## Co1 Cu1 Lu2 O6 (space group R-3)
HSE results
remark: another spin order may be lower
magnetic moment: 2.0 μB/formula unit

## F6 In1 Na1 Tl2 (space group R3)
PBE0 results
magnetic moment: 0.00 μB/formula unit

## Cu1 Ni2 O3 (space group C2/m)
r²SCAN results
magnetic moment: 0.00 μB/formula unit

## H1 Hf1 Se1 Ti1 (space group P4/nmm)
r²SCAN+rVV10 results
magnetic moment: 0.00 μB/formula unit

## Cd1 Co1 F6 (space group R-3)
r²SCAN+U results
magnetic moment: 0.00 μB/formula unit

## Li32 O64 Ta31 Ti1 (space group P-6m2)
r²SCAN results
magnetic moment: 0.00 μB/formula unit

## inverse spinel Mn2FeO4 (space group Imma)
GGA-PBE results
magnetic moment: 0.99 μB/formula unit

## Mn3InO6 (space group R3)
LDA results
remark: not the ground state
magnetic moment: 12.00 μB/formula unit

## Ir1 Lu1 Pt1 Sc1 (space group F-43m)
GGA-PBE results
magnetic moment: 0.00 μB/formula unit

## HgPu2O2 (space group I4/mmm)
r²SCAN results
magnetic moment: 0.00 μB/formula unit

## LiMn2F6 (space group Pc)
r²SCAN+U results
magnetic moment: 0.00 μB/formula unit

## B3 K1 Na2 O6 (space group C2)
r²SCAN results
magnetic moment: 0.00 μB/formula unit

## Fe1 Hf3 Sn3 Zr2 (space group P63/mcm)
r²SCAN results
magnetic moment: 1.2 μB/formula unit

## La1 Li1 O8 V3 (space group P3)
PBE+U results
remark: another spin order may be lower
magnetic moment: 3.00 μB/formula unit

## Au2 F21 Sc5 (space group P-1)
r²SCAN+rVV10 results
magnetic moment: 0.00 μB/formula unit

## Bi1 K3 S4 (space group I-43m)
r²SCAN+rVV10 results
magnetic moment: 0.00 μB/formula unit

## F25 Sm1 Sr3 Zr4 (space group Cm)
PBE0 results
remark: 4f moments left out
magnetic moment: 0.00 μB/formula unit

## Nd2Ti2O5Se (space group P4/mmm)
GGA-PBEsol results
remark: another spin order may be lower
magnetic moment: 7.37 μB/formula unit

## Mn7 Rh2 (space group C2/m)
r²SCAN results
magnetic moment: 4.17 μB/formula unit

## Co1 P1 Zr1 (space group Pnma)
r²SCAN results
magnetic moment: 0.00 μB/formula unit

## Ca1 O2 Pt1 (space group C2/m)
HSE results
magnetic moment: 0.00 μB/formula unit

## O6 Rb1 Sb1 W1 (space group Ima2)
r²SCAN results
magnetic moment: 0.00 μB/formula unit

## Na2MnSe3 (space group C2/m)
r²SCAN results
magnetic moment: 0.00 μB/formula unit

## Zn4MnTe4Se (space group I-4)
r²SCAN+rVV10 results
magnetic moment: 0.00 μB/formula unit

## Ca1 Dy2 Te4 (space group P2/m)
r²SCAN+rVV10 results
remark: 4f moments left out
magnetic moment: 0.00 μB/formula unit

## Ge11 Sc16 Te1 (space group P-4)
r²SCAN results
remark: the magnetic order is undecided
magnetic moment: 1.92 μB/formula unit

## PbBeBr4 (space group I41/amd)
r²SCAN+rVV10 results
magnetic moment: 0.00 μB/formula unit

## Mn9CoPt2 (space group P-3m1)
GGA-PBEsol results
remark: not the ground state
magnetic moment: 3.21 μB/formula unit

## Be4 Mn1 V1 (space group F-43m)
r²SCAN results
magnetic moment: 0.01 μB/formula unit

## diiron arsenide (space group P4/nmm)
N12 results
remark: doubtful: it relaxed to a cell whose proportions differ from the given one's by over 8%; other calculations of this phase find no net moment
magnetic moment: 2.83 μB/formula unit

## Al1 As4 Ca3 Na3 (space group P63mc)
r²SCAN+rVV10 results
magnetic moment: 0.00 μB/formula unit

## Ba2NiF6 (space group P-3m1)
mBJ results
remark: other calculations of this phase find no net moment
magnetic moment: 2.00 μB/formula unit